Within DFT (LDA), Rh3Al [Pm-3m] is found to have a volume of 13.3 Å³/atom.

CuIrAl$_4$ [Pmmn, #59] (2 + 2 superlattice) was studied in hybrid DFT (HSE06), where its volume equals 16.5 Å³/atom.